Calculated properties

PBE gives NiTa3O8 (space group Amm2) a total magnetic moment per atom of 0.08 μB/atom.